Calculations on ordered Hf1.5Zr0.5Zn (No. 123) with r²SCAN yield a worst-axis ρ0λ of 42.6 ×10⁻¹⁶ Ω m². With r²SCAN, we obtain for CrMnFe2N (No. 123) a worst-axis ρ0λ of 12.6 ×10⁻¹⁶ Ω m² and a transport spin polarization of 17 %. Calculations on Ba3Rh2Sn3 (No. 63) with r²SCAN yield a worst-axis ρ0λ of 50.3 ×10⁻¹⁶ Ω m². Calculations on SrY4In5 (No. 123) with r²SCAN yield a worst-axis ρ0λ of 43.3 ×10⁻¹⁶ Ω m². Calculations on Y2Ru3Ir (No. 166) with r²SCAN yield a worst-axis ρ0λ of 24.4 ×10⁻¹⁶ Ω m². With r²SCAN, we obtain for LaIrPtP2 (No. 129) a worst-axis ρ0λ of 39.5 ×10⁻¹⁶ Ω m². Calculations on ZrCoZn2 (No. 63) with r²SCAN yield a worst-axis ρ0λ of 20.0 ×10⁻¹⁶ Ω m². Calculations on Ta2Co (I4/mcm) with r²SCAN yield a worst-axis ρ0λ of 12.7 ×10⁻¹⁶ Ω m². With r²SCAN, we obtain for ordered Hf0.5Ti1.5Ni (No. 63) a worst-axis ρ0λ of 23.4 ×10⁻¹⁶ Ω m² and a transport spin polarization of -11 %. Calculations on CaCu2AgAs2 (No. 164) with r²SCAN yield a worst-axis ρ0λ of 36.4 ×10⁻¹⁶ Ω m². Calculations on Ca2PdGa3Al4 (No. 115) with r²SCAN yield a worst-axis ρ0λ of 41.1 ×10⁻¹⁶ Ω m². Calculations on HfTa2Mo3 (No. 123) with r²SCAN yield a worst-axis ρ0λ of 9.81 ×10⁻¹⁶ Ω m². With r2SCAN+rVV10, we obtain for Y4AlAt5 (No. 12) a worst-axis ρ0λ of 305 ×10⁻¹⁶ Ω m². With r²SCAN, we obtain for CaLa2Sn9 (P4/mmm) a worst-axis ρ0λ of 12.6 ×10⁻¹⁶ Ω m². With r²SCAN, we obtain for Ti5Rh4Zn (No. 123) a worst-axis ρ0λ of 21.2 ×10⁻¹⁶ Ω m². With r²SCAN, we obtain for Sr2PdGa4Ge3 (P-4m2) a worst-axis ρ0λ of 108 ×10⁻¹⁶ Ω m². Calculations on Ca3LaS4 (No. 65) with r²SCAN yield a worst-axis ρ0λ of 34.1 ×10⁻¹⁶ Ω m². Calculations on Mn2PtSb6 (P-31m) with r²SCAN yield a worst-axis ρ0λ of 39.0 ×10⁻¹⁶ Ω m². Calculations on Ca8Mn6Ti2O23 (No. 25) with r2SCAN+U yield a worst-axis ρ0λ of 826 ×10⁻¹⁶ Ω m² and a transport spin polarization of -11 %. With r²SCAN, we obtain for LaCoAg (No. 12) a worst-axis ρ0λ of 47.2 ×10⁻¹⁶ Ω m². With r²SCAN, we obtain for Hf6RhAs2 (P-62m) a worst-axis ρ0λ of 40.9 ×10⁻¹⁶ Ω m². With r²SCAN, we obtain for Mn2ZnGa2 (No. 12) a worst-axis ρ0λ of 37.2 ×10⁻¹⁶ Ω m². Calculations on SrAg3Bi2 (C2/m) with r2SCAN+rVV10 yield a worst-axis ρ0λ of 80.5 ×10⁻¹⁶ Ω m². With r²SCAN, we obtain for Sc2Zn3Ge (No. 25) a worst-axis ρ0λ of 20.1 ×10⁻¹⁶ Ω m² and a transport spin polarization of -3 %.